crystal	space group	functional	result
K<sub>2</sub>Ti<sub>2</sub>O<sub>5</sub>·2H<sub>2</sub>O	No. 12	r²SCAN+rVV10	mass density 2.73 g cm⁻³; energy relative to competing phases 5 meV per atom; cohesive energy per atom 4.95 eV/atom
Ca-Ag-Bi compound CaAgBi	No. 62	r²SCAN+rVV10	atomic volume 26.1 Å3/atom